Simulation summary

1. Ba4TiSb4 [P42/nmc], O on Sb's site, in the growth that favours it most: r²SCAN+rVV10 with HSE06 band edges formation energy with Fermi level at valence band top (charge +1) 1.68 eV, formation energy with Fermi level at valence band top (charge 0) 2.61 eV, formation energy with Fermi level at valence band top (charge -1) 3.82 eV
2. LiCuO [I4/mmm, no. 139], F-for-O substitution (FO), in the growth that favours it most: r²SCAN with HSE06 band edges formation energy with Fermi level at valence band top (charge +1) 1.64 eV, formation energy with Fermi level at valence band top (charge -1) 4.74 eV